DFT results

Formula; Symmetry; Functional; Result
Pb3VN3; Cmcm; GGA-PBE; cell volume V (28 atoms) 535.8 Å³
HgIn; R-3m, #166; r2SCAN+rVV10; cell volume V (hexagonal axes, Z = 3) 149.1 Å³
SeTe; P2, #3; PET-OMat-S+D3(BJ) (machine-learned potential); cell volume V (Z = 3) 171.7 Å³
BaPd3Pt2; P6/mmm, #191; r²SCAN; cell volume V (Z = 1) 117.1 Å³
BiFe2KO5; P4/mmm, #123; r2SCAN+rVV10; "cell volume V 114.7 Å³; number of atoms in the cell 9"
In2GeSiO7; Cm; MACE-MPA-0 (machine-learned potential); "cell volume V 284.9 Å³; number of formula units Z 2"
Cr3O5; C2/c, #15; r²SCAN; cell volume V (Z = 4) 313.6 Å³
PdReS4; P2/m, #10; rev-vdW-DF2; cell volume V (6 atoms) 106.0 Å³
MgNiO2; Fd-3m; r²SCAN; cell volume V (64 atoms) 586.9 Å³
Al3Sn3Zr2; P-4m2, #115; PET-OMAD-S (machine-learned potential); cell volume V (8 atoms) 159.3 Å³
elpasolite AgCl6Cs2In; -; GGA-PBEsol; cell volume V (40 atoms) 1119 Å³
CeCl2F; C2/c, #15; r²SCAN; "cell volume V 374.7 Å³; number of atoms in the cell 16; volume per atom 23.42 Å³"